First-principles data

Compound & Space group & Theory & Remark & Result \\
\hline
tetragonal Al6 La1 & P4/nbm, tetragonal & rSCAN & - & conventional cell volume (14 atoms) 288.2 Å³ \\
tetragonal Mn1 Mo1 O6 Pb2 & I4/m, tetragonal & PET-OMat-S (machine-learned potential) & doubtful: it relaxed to a cell whose proportions differ from the given one's by over 8% & unit cell volume (Z = 2) 270.1 Å³; volume per atom 13.50 Å³ \\